Calculated properties

r2SCAN gives the (101) surface of Ni3Ge2 in Pmma (ending in half a plane of Ge over Ge and Ni) an electron work function of 4.70 eV.
r2SCAN with HSE06 band edges gives a Sc vacancy (VSc) in double perovskite Ba₂ScSbO₆ (remark: further charges may be stable) a ZPL (e⁻ capture at q = +1) of 4.09 eV, a reorganisation energy λ for electron capture by a centre of charge +1 of 1.25 eV, an average phonon energy ⟨ħω⟩ for electron trapping at a defect of charge +1 of 90 meV, a classical barrier for electron capture by multiphonon emission at a center of charge +1 of 1.61 eV, a PL peak position for radiative electron capture by the +1 charge state of 2.84 eV and an emission linewidth at 300 K for electron capture by the +1 charge state of 0.82 eV.
HSE06 gives monoclinic MgCrF₅ in #14 a calculated electronic band gap of 4.90 eV.
r2SCAN gives tetragonal TiPd₂Zn in #139 a ΔE_f of -0.63 eV per atom.
r2SCAN+rVV10 gives tetragonal Sn(110) grown on orthorhombic FeAl₆(100), coincidence cell 2 an interface separation energy of 1.49 J m-2, a shortest nearest-neighbour distance across the interface of 2.67 Å and a CPD of 0.588 eV.
optPBE-vdW predicts that triclinic C₁₀HgMn₂O₁₀ in #2 (P = 3 GPa) has a conduction-band effective mass of 2.49 m_0.
r2SCAN+rVV10 predicts that bcc Li(110) grown on rhombohedral Ti₈C₅(011̄2) has a shortest nearest-neighbour distance across the interface of 2.04 Å.
r2SCAN+rVV10 gives triclinic In₂WO₇ in #2 a D_calc of 6.94 g/cc, a formation energy ΔE_cp relative to the most competing phases of 59 meV atom⁻¹ and an energy of cohesion of 5.21 eV per atom.